DFT results

## rock-salt ScSe
PBEsol results
N(E) within ~0.2 eV of E_F: 0.589 states/eV per atom
mean Fermi speed: 6.707 10⁵ m/s
isotropically averaged Drude plasma energy: 6.108 eV
direction-averaged ρλ: 9.407 10⁻¹⁶ Ω m²